{"formula": "MgNiBi", "sg": "P4/nmm", "xc": "r2SCAN", "bare plasma frequency ωpl [eV]": 4.15, "r.m.s. Fermi speed [×10⁵ m/s]": 5.32, "ρ0λ product [×10⁻¹⁶ Ω m²]": 15.5, "minimum plasma energy ħω_p [eV]": 3.50, "maximum plasma frequency [eV]": 4.44, "resistivity scaling figure of merit ρλ for the best axis [×10⁻¹⁶ Ω m²]": 13.6}
{"formula": "Mg₂Ag₇ZnSb₂", "sg": "Cmmm, #65", "xc": "r2SCAN", "bare plasma frequency ωpl [eV]": 4.69, "r.m.s. Fermi speed [×10⁵ m/s]": 7.27, "ρ0λ product [×10⁻¹⁶ Ω m²]": 17.6, "minimum plasma energy ħω_p [eV]": 4.46, "maximum plasma frequency [eV]": 4.94, "resistivity scaling figure of merit ρλ for the best axis [×10⁻¹⁶ Ω m²]": 15.4}
{"formula": "IrAgBi₆", "sg": "C2/m, #12", "xc": "r2SCAN+rVV10", "bare plasma frequency ωpl [eV]": 2.81, "r.m.s. Fermi speed [×10⁵ m/s]": 4.62, "ρ0λ product [×10⁻¹⁶ Ω m²]": 31.7, "minimum plasma energy ħω_p [eV]": 2.53, "maximum plasma frequency [eV]": 3.00, "resistivity scaling figure of merit ρλ for the best axis [×10⁻¹⁶ Ω m²]": 28.9}
{"formula": "VRhPd", "sg": "I4mm, #107", "xc": "r2SCAN", "bare plasma frequency ωpl [eV]": 4.38, "r.m.s. Fermi speed [×10⁵ m/s]": 3.83, "ρ0λ product [×10⁻¹⁶ Ω m²]": 10.9, "minimum plasma energy ħω_p [eV]": 3.07, "maximum plasma frequency [eV]": 4.90, "resistivity scaling figure of merit ρλ for the best axis [×10⁻¹⁶ Ω m²]": 8.86}
{"formula": "Bi₃Se₄", "sg": "C2/m, #12", "xc": "r2SCAN+rVV10", "bare plasma frequency ωpl [eV]": 2.79, "r.m.s. Fermi speed [×10⁵ m/s]": 5.51, "ρ0λ product [×10⁻¹⁶ Ω m²]": 36.4, "minimum plasma energy ħω_p [eV]": 1.45, "maximum plasma frequency [eV]": 3.27, "resistivity scaling figure of merit ρλ for the best axis [×10⁻¹⁶ Ω m²]": 26.2}
{"formula": "ScZrRuAg", "sg": "P4mm, #99", "xc": "r2SCAN", "bare plasma frequency ωpl [eV]": 4.41, "r.m.s. Fermi speed [×10⁵ m/s]": 3.98, "ρ0λ product [×10⁻¹⁶ Ω m²]": 11.0, "minimum plasma energy ħω_p [eV]": 4.32, "maximum plasma frequency [eV]": 4.57, "resistivity scaling figure of merit ρλ for the best axis [×10⁻¹⁶ Ω m²]": 11.0}
{"formula": "Sr2SnAs2", "sg": "P4/mbm", "xc": "r2SCAN+rVV10", "bare plasma frequency ωpl [eV]": 3.34, "r.m.s. Fermi speed [×10⁵ m/s]": 5.25, "ρ0λ product [×10⁻¹⁶ Ω m²]": 25.3, "minimum plasma energy ħω_p [eV]": 3.26, "maximum plasma frequency [eV]": 3.37, "resistivity scaling figure of merit ρλ for the best axis [×10⁻¹⁶ Ω m²]": 24.7}
{"formula": "Pd₆AuZn₂", "sg": "P4₂/mnm, #136", "xc": "r2SCAN", "bare plasma frequency ωpl [eV]": 3.95, "r.m.s. Fermi speed [×10⁵ m/s]": 3.90, "ρ0λ product [×10⁻¹⁶ Ω m²]": 17.2, "minimum plasma energy ħω_p [eV]": 2.84, "maximum plasma frequency [eV]": 4.40, "resistivity scaling figure of merit ρλ for the best axis [×10⁻¹⁶ Ω m²]": 15.0}
{"formula": "ErWC2", "sg": "Pnma", "xc": "r2SCAN", "bare plasma frequency ωpl [eV]": 3.31, "r.m.s. Fermi speed [×10⁵ m/s]": 4.44, "ρ0λ product [×10⁻¹⁶ Ω m²]": 21.4, "minimum plasma energy ħω_p [eV]": 2.58, "maximum plasma frequency [eV]": 3.84, "resistivity scaling figure of merit ρλ for the best axis [×10⁻¹⁶ Ω m²]": 17.0}
{"formula": "CuNiMn4Se8", "sg": "F-43m", "xc": "r2SCAN", "bare plasma frequency ωpl [eV]": 2.22, "r.m.s. Fermi speed [×10⁵ m/s]": 2.70, "ρ0λ product [×10⁻¹⁶ Ω m²]": 33.0, "current spin polarisation P [%]": 99}
{"formula": "Ca₂RuRhSi₂", "sg": "P4̄m2, #115", "xc": "r2SCAN", "bare plasma frequency ωpl [eV]": 2.86, "r.m.s. Fermi speed [×10⁵ m/s]": 3.60, "ρ0λ product [×10⁻¹⁶ Ω m²]": 22.6, "minimum plasma energy ħω_p [eV]": 2.22, "maximum plasma frequency [eV]": 3.13, "resistivity scaling figure of merit ρλ for the best axis [×10⁻¹⁶ Ω m²]": 19.8}
{"formula": "Sr₂Mg₂Pd", "sg": "C2/c, #15", "xc": "r2SCAN", "bare plasma frequency ωpl [eV]": 3.05, "r.m.s. Fermi speed [×10⁵ m/s]": 4.14, "ρ0λ product [×10⁻¹⁶ Ω m²]": 24.6, "minimum plasma energy ħω_p [eV]": 2.38, "maximum plasma frequency [eV]": 3.76, "resistivity scaling figure of merit ρλ for the best axis [×10⁻¹⁶ Ω m²]": 18.0}
{"formula": "CaLaSi₄", "sg": "I4̄m2, #119", "xc": "r2SCAN", "bare plasma frequency ωpl [eV]": 4.13, "r.m.s. Fermi speed [×10⁵ m/s]": 6.75, "ρ0λ product [×10⁻¹⁶ Ω m²]": 21.6, "minimum plasma energy ħω_p [eV]": 2.50, "maximum plasma frequency [eV]": 4.74, "resistivity scaling figure of merit ρλ for the best axis [×10⁻¹⁶ Ω m²]": 17.9}
{"formula": "Ta₆NbW₅", "sg": "Immm, #71", "xc": "r2SCAN", "bare plasma frequency ωpl [eV]": 6.90, "r.m.s. Fermi speed [×10⁵ m/s]": 6.05, "ρ0λ product [×10⁻¹⁶ Ω m²]": 6.86, "minimum plasma energy ħω_p [eV]": 6.45, "maximum plasma frequency [eV]": 7.70, "resistivity scaling figure of merit ρλ for the best axis [×10⁻¹⁶ Ω m²]": 5.59}
{"formula": "ScPd₃Ga₂", "sg": "P3̄m1, #164", "xc": "r2SCAN", "bare plasma frequency ωpl [eV]": 5.40, "r.m.s. Fermi speed [×10⁵ m/s]": 6.63, "ρ0λ product [×10⁻¹⁶ Ω m²]": 11.5, "minimum plasma energy ħω_p [eV]": 4.53, "maximum plasma frequency [eV]": 5.79, "resistivity scaling figure of merit ρλ for the best axis [×10⁻¹⁶ Ω m²]": 10.0}
{"formula": "InNbS₂", "sg": "P6̄m2, #187", "xc": "r2SCAN", "bare plasma frequency ωpl [eV]": 2.33, "r.m.s. Fermi speed [×10⁵ m/s]": 3.04, "ρ0λ product [×10⁻¹⁶ Ω m²]": 33.2, "minimum plasma energy ħω_p [eV]": 2.14, "maximum plasma frequency [eV]": 2.42, "resistivity scaling figure of merit ρλ for the best axis [×10⁻¹⁶ Ω m²]": 29.3}
{"formula": "Hf₂WFe₅B₂", "sg": "P4/mbm, #127", "xc": "r2SCAN", "bare plasma frequency ωpl [eV]": 1.14, "r.m.s. Fermi speed [×10⁵ m/s]": 2.61, "ρ0λ product [×10⁻¹⁶ Ω m²]": 104, "minimum plasma energy ħω_p [eV]": 1.08, "maximum plasma frequency [eV]": 1.17, "resistivity scaling figure of merit ρλ for the best axis [×10⁻¹⁶ Ω m²]": 101}
{"formula": "Tb3Ni7B2", "sg": "P63/mmc", "xc": "r2SCAN", "bare plasma frequency ωpl [eV]": 2.53, "r.m.s. Fermi speed [×10⁵ m/s]": 2.62, "ρ0λ product [×10⁻¹⁶ Ω m²]": 21.5, "minimum plasma energy ħω_p [eV]": 2.49, "maximum plasma frequency [eV]": 2.62, "resistivity scaling figure of merit ρλ for the best axis [×10⁻¹⁶ Ω m²]": 21.4}
{"formula": "Sc6Pt2C", "sg": "P21/c", "xc": "r2SCAN", "bare plasma frequency ωpl [eV]": 1.70, "r.m.s. Fermi speed [×10⁵ m/s]": 1.58, "ρ0λ product [×10⁻¹⁶ Ω m²]": 29.1, "minimum plasma energy ħω_p [eV]": 1.38, "maximum plasma frequency [eV]": 1.89, "resistivity scaling figure of merit ρλ for the best axis [×10⁻¹⁶ Ω m²]": 23.6}
{"formula": "La₂V₂N₅", "sg": "C2/m, #12", "xc": "r2SCAN", "bare plasma frequency ωpl [eV]": 2.24, "r.m.s. Fermi speed [×10⁵ m/s]": 2.89, "ρ0λ product [×10⁻¹⁶ Ω m²]": 29.7, "minimum plasma energy ħω_p [eV]": 1.24, "maximum plasma frequency [eV]": 2.80, "resistivity scaling figure of merit ρλ for the best axis [×10⁻¹⁶ Ω m²]": 19.7}
{"formula": "Y4Fe3IrSi4", "sg": "P-4m2", "xc": "r2SCAN", "bare plasma frequency ωpl [eV]": 1.68, "r.m.s. Fermi speed [×10⁵ m/s]": 1.82, "ρ0λ product [×10⁻¹⁶ Ω m²]": 35.0, "minimum plasma energy ħω_p [eV]": 1.37, "maximum plasma frequency [eV]": 1.81, "resistivity scaling figure of merit ρλ for the best axis [×10⁻¹⁶ Ω m²]": 30.9}
{"formula": "Ca₆MgCu₂", "sg": "Immm, #71", "xc": "r2SCAN", "bare plasma frequency ωpl [eV]": 2.70, "r.m.s. Fermi speed [×10⁵ m/s]": 3.04, "ρ0λ product [×10⁻¹⁶ Ω m²]": 22.7, "minimum plasma energy ħω_p [eV]": 2.32, "maximum plasma frequency [eV]": 3.08, "resistivity scaling figure of merit ρλ for the best axis [×10⁻¹⁶ Ω m²]": 18.4}
{"formula": "LaScMn₂Si₂C", "sg": "Cm, #8", "xc": "r2SCAN", "bare plasma frequency ωpl [eV]": 1.18, "r.m.s. Fermi speed [×10⁵ m/s]": 1.57, "ρ0λ product [×10⁻¹⁶ Ω m²]": 60.2, "minimum plasma energy ħω_p [eV]": 1.03, "maximum plasma frequency [eV]": 1.26, "resistivity scaling figure of merit ρλ for the best axis [×10⁻¹⁶ Ω m²]": 53.1}
{"formula": "CaLaMg2Ge2", "sg": "P-3m1", "xc": "r2SCAN", "bare plasma frequency ωpl [eV]": 3.37, "r.m.s. Fermi speed [×10⁵ m/s]": 5.65, "ρ0λ product [×10⁻¹⁶ Ω m²]": 25.3, "minimum plasma energy ħω_p [eV]": 1.83, "maximum plasma frequency [eV]": 3.92, "resistivity scaling figure of merit ρλ for the best axis [×10⁻¹⁶ Ω m²]": 19.2}